{"formula": "Hf3In (L12) at In richness 1", "xc": "PBE (five facets)", "dominant facet fraction [%]": 53.7, "average electronic work function (EWF) [eV]": 4.17, "mean surface stress [N/m]": 0.460}
{"formula": "Cu3Au-type Ni3In at In richness 1", "xc": "PBE (five facets)", "dominant facet fraction [%]": 99.3, "average electronic work function (EWF) [eV]": 4.18, "mean surface stress [N/m]": 0.906}